## monoclinic GaNi₂OsO₆ (P2₁/c, no. 14)
r²SCAN results
magnetic moment per formula unit: 0.00 μB

## BiGaO4 (P2/c)
r²SCAN results
magnetic moment per formula unit: 0.00 μB